Calculated properties

| compound | symmetry | functional | rms displacement at 298 K (La, c) [Å] | rms displacement at 298 K (La, perpendicular to c) [Å] | rms displacement at 298 K (N, c) [Å] | rms displacement at 298 K (N, perpendicular to c) [Å] | rms displacement at 298 K (S, c) [Å] | rms displacement at 298 K (S, perpendicular to c) [Å] |
|---|---|---|---|---|---|---|---|---|
| La4NS3Cl3 | No. 186 | r²SCAN | 0.099 | 0.106 | 0.093 | 0.091 | 0.104 | 0.115 |